Calculated properties

Within r2SCAN+rVV10, Rb2Re3Se6 [C2/c, No. 15] is found to have a mean Bader charge (Rb) of 0.80 e, a mean Bader charge (Re) of 0.75 e and a mean Bader charge (Se) of -0.64 e. Within r²SCAN, N2H8AtCl [F-43m] is found to have a lowest optical phonon at the zone centre (negative if imaginary) of 69.06 cm⁻¹, a mean electronic relative permittivity of 3.124, a long-wavelength refractive index (mean over directions) of 1.767 and a birefringence (extraordinary less ordinary index) of 0.000. Rb2NaLuBr6 [Fm-3m, No. 225] was studied in r2SCAN+rVV10, where its electrons per atom (filled shells, Rb 4p) equals 6.0, its band centre from the valence band top (filled shells, Rb 4p) equals -9.47 eV, its electrons per atom (filled shells, Lu 5d) equals 1.9, its electrons per atom (filled shells, Lu 4f) equals 14, its band centre from the valence band top (filled shells, Lu 4f) equals -3.26 eV and its electrons per atom (filled shells, Br 4p) equals 5.6. Within MVS, Fr2Pt2Br3Cl3 [R-3m] (remark: doubtful: a missing or small moment may come from starting with too little spin, or none) is found to have a density of states within about 0.2 eV of the Fermi level of 0.240 states/eV per atom. Electrons in ordered Mg0.75Cd0.25Te [P-43m, No. 215] was studied in r2SCAN with spin–orbit coupling, where its Seebeck coefficient at 600 K (doping 1e+18 per cm³) equals -386 μV/K, its Seebeck coefficient at 600 K (doping 1e+19 per cm³) equals -203 μV/K and its Seebeck coefficient at 600 K (doping 1e+20 per cm³) equals -89 μV/K. Within r²SCAN, La3AgSnS7 [P63] is found to have a static dielectric constant of 16.5. AcVO4 [I4_1/a, No. 88] was studied in r²SCAN, where its shear modulus equals 42 GPa and its Young's modulus equals 113 GPa. Within r²SCAN, PrY3S6 [P2_1/m, No. 11] (calculated at 300 K) is found to have a frequency below which heat is carried in 100 nm grains (50%) of 66 cm-1 and a frequency below which heat is carried in 100 nm grains (90%) of 142 cm-1. La3Nb2P2N4 [I4/mmm, No. 139] was studied in r²SCAN, where its resistivity times mean free path along worst axis equals 277 ×10⁻¹⁶ Ω m². Hf2ZnN [P6_3/mmc, No. 194] was studied in r²SCAN, where its permittivity at 633 nm (ε1) equals 1.5 and its permittivity at 633 nm (ε2) equals 21. Within r2SCAN with HSE06 band edges, a H interstitial defect (H_i) in Ca5Ge3O11 [P-1, No. 2] is found to have a transition level above valence band (+1/-1) of 3.58 eV and a transition level below conduction band (+1/-1) of 1.61 eV. Within HSE06, a vacant O site (Va_O) in neodymium hydroxysulfate [P2_1/c, No. 14] (4e site (0.3, 0.67, 0.44)) (remark: 4f levels left out) is found to have a transition level above valence band (+2/0) of 2.78 eV, a transition level below conduction band (+2/0) of 4.60 eV, a transition level above valence band (0/-1) of 6.63 eV and a transition level below conduction band (0/-1) of 0.76 eV. Within r²SCAN, Mg2CuZn3 [P6_3/mmc, No. 194] is found to have a resistivity times mean free path along worst axis of 13.8 ×10⁻¹⁶ Ω m². HgMn3O7 [R-3] was studied in r2SCAN+U, where its formation energy equals -1.57 eV per atom. Hf2NbAl [P4/mmm, No. 123] was studied in r²SCAN, where its formation energy equals -0.21 eV per atom. ZnInF6 [R-3, No. 148] was studied in r²SCAN, where its lowest optical phonon at the zone centre (negative if imaginary) equals 114.1 cm⁻¹.